Task: estimate the r2SCAN result for Sr2AlTaO6 (P4/mmm).
Answer: CBM effective mass 0.44 mₑ

Q: What does r2SCAN give for Pb5ZnSe6 (C2/m) (+1% uniaxial strain along [001]) (remark: doubtful)?
A: The CBM effective mass is 0.19 mₑ.

Task: estimate the PBEsol result for KNaZn$_3$O$_4$ (#8).
Answer: CBM effective mass 0.25 mₑ

Q: What does r²SCAN+rVV10 give for C$_9$H$_{11}$AlO$_2$Se (#2)?
A: The CBM effective mass is 3.10 mₑ.

Task: estimate the r2SCAN result for Mg$_3$PdO$_2$(BO$_3$)$_2$ (#12).
Answer: CBM effective mass 13.00 mₑ

Task: estimate the HSE06 result for BeZn$_4$SSe$_4$ (#160).
Answer: CBM effective mass 0.17 mₑ

Task: estimate the PBEsol result for ordered Mg$_{0.25}$Zn$_{0.75}$Se (#25).
Answer: CBM effective mass 0.11 mₑ

Q: What does GLLB-SC give for 3C-carborundum (ε$_{biax}$ = +1% in the (111) plane)?
A: The CBM effective mass is 0.30 mₑ.
Experiment gives unstrained SiC (zincblende, F-43m) an electron mass of 0.31 m_e.

Task: estimate the r2SCAN result for ZnSb$_2$SeSCl$_2$ (#8).
Answer: CBM effective mass 0.33 mₑ

Q: What does r2SCAN give for BaAg$_2$GaF$_8$ (#2)?
A: The CBM effective mass is 23.00 mₑ.

Q: What does r2SCAN give for RbNa$_2$Cu$_3$P$_2$ (#166)?
A: The CBM effective mass is 0.26 mₑ.

Q: What does MS0 give for K3Ca2F7 (I4/mmm)?
A: The CBM effective mass is 0.59 mₑ.

Task: estimate the r2SCAN result for CeZnPO (#166).
Answer: CBM effective mass 3.60 mₑ

Q: What does r2SCAN give for tetragonal caesium azide?
A: The CBM effective mass is 1.10 mₑ.

Task: estimate the r²SCAN+rVV10 result for C24H16Cl4Cu2FeN8 (P-1).
Answer: CBM effective mass 5.50 mₑ

Q: What does r2SCAN give for Sr$_2$PdRhO$_6$ (#12)?
A: The CBM effective mass is 9.30 mₑ.

Q: What does TASK give for calcium metatantalate (#12)?
A: The CBM effective mass is 1.20 mₑ.

Q: What does r²SCAN+rVV10 give for C$_{18}$H$_{17}$BrO$_2$S (#2)?
A: The CBM effective mass is 12.00 mₑ.

Task: estimate the r²SCAN+rVV10 result for C$_{34}$H$_{20}$ (#5).
Answer: CBM effective mass 6.90 mₑ

Q: What does r2SCAN give for ordered Cd$_{0.75}$Hg$_{0.25}$Se$_{0.25}$S$_{0.5}$Te$_{0.25}$ (#8)?
A: The CBM effective mass is 0.08 mₑ.

Q: What does r2SCAN give for Cu2MnZrS4 (I-42m)?
A: The CBM effective mass is 1.90 mₑ.

Task: estimate the r²SCAN+D3(BJ) result for KNaLiVSe4 (I-4).
Answer: CBM effective mass 1.28 mₑ

Task: estimate the r²SCAN+rVV10 result for NiH3IO6·6H2O (Pc).
Answer: CBM effective mass 0.85 mₑ

Q: What does r²SCAN+rVV10 give for SmPSe$_4$ (#2)?
A: The CBM effective mass is 0.83 mₑ.

Q: What does r2SCAN give for NaBa$_4$Ga$_2$B$_8$O$_{18}$Br$_3$ (#102)?
A: The CBM effective mass is 0.54 mₑ.

Task: estimate the r²SCAN+rVV10 result for Rb$_6$OTe$_2$ (#164).
Answer: CBM effective mass 0.33 mₑ

Q: What does r2SCAN give for potassium hexahydroxyplumbate (#148)?
A: The CBM effective mass is 0.51 mₑ.

Task: estimate the r²SCAN+rVV10 result for CABB (#225).
Answer: CBM effective mass 0.30 mₑ

Q: What does r2SCAN give for Ca4N2HBr (R-3m)?
A: The CBM effective mass is 0.94 mₑ.

Q: What does optB88-vdW give for NbIrPb (#216)?
A: The CBM effective mass is 0.22 mₑ.

Q: What does r²SCAN+rVV10 give for C34H31NO2 (P1)?
A: The CBM effective mass is 8.90 mₑ.

Task: estimate the r²SCAN+U result for BiCoTeO$_6$ (#163).
Answer: CBM effective mass 1.30 mₑ